With DFT-r2SCAN, we obtain for a (110) slab of SrRhGe2 [Cmcm, orthorhombic] a surface energy σ of 0.92 J/m2.
With PET-OMat-S (machine-learned potential), we obtain for a (010) slab of Ba3Ag2Sn2 [C2/m, monoclinic] (slab thickness = 9.9 Å) a surface energy σ of 0.47 J/m2.
With DFT-r2SCAN, we obtain for a (100) slab of anhydrite (calcium sulphate) [Cmcm, orthorhombic] a surface energy σ of 0.35 J/m2.
With DFT-r2SCAN, we obtain for a (101) slab of SrMgAu [Pnma, orthorhombic] (outermost layer SrAu, subsurface Sr) a surface energy σ of 0.58 J/m2.
With DFT-r2SCAN, we obtain for a (211) slab of Mo2Fe3Si [P4332, cubic] a surface energy σ of 2.82 J/m2.
Calculations on a (001) slab of AgHfF5 [Immm, orthorhombic] (outermost layer F, subsurface AgHfF3) with DFT-r2SCAN yield a surface energy σ of 0.24 J/m2.
Calculations on a (101) slab of CaHgGe [Pnma, orthorhombic] with r2SCAN+rVV10 yield a surface energy σ of 0.80 J/m2.
With DFT-r2SCAN, we obtain for a (30-1) slab of ScZr4Os5 [C2/m, monoclinic] a surface energy σ of 2.68 J/m2.
Calculations on a (103) slab of MgTiIn2 [P4/mmm, tetragonal] with r2SCAN+rVV10 yield a surface energy σ of 0.98 J/m2.
With DFT-PBEsol, we obtain for a (100) slab of La8AgSn2 [C2/m, monoclinic] (slab thickness = 9.4 Å) a surface energy σ of 0.97 J/m2.
With DFT-r2SCAN, we obtain for a (10-11) slab of HfNbC2 [R-3m, rhombohedral] (outermost layer a half layer of Hf, subsurface C) a surface energy σ of 3.06 J/m2.
Calculations on a (332) slab of Zr2Ga [I4/mcm, tetragonal] with DFT-r2SCAN yield a surface energy σ of 1.88 J/m2.